rSCAN predicts that ordered Mo0.5W0.5C (No. 164) has a density of states N(E) averaged over approximately EF ± 0.2 eV of 0.323 states/eV per atom.

GGA-PBEsol predicts that KTaS3 (No. 221) has a density of states N(E) averaged over approximately EF ± 0.2 eV of 0.352 states/eV per atom, a Voigt–Reuss–Hill shear modulus of 45.74 GPa, a polycrystalline Young's modulus (Hill) of 117.1 GPa, an elastic stiffness coefficient c11 of 187.8 GPa, an elastic stiffness coefficient c12 of 39.59 GPa and an elastic stiffness coefficient c44 of 32.76 GPa.